Simulation summary

r2SCAN predicts that tetragonal titanium beryllide has an elastic constant C33 of 308 GPa, an elastic constant C44 of 138 GPa and an elastic constant C66 of 123 GPa.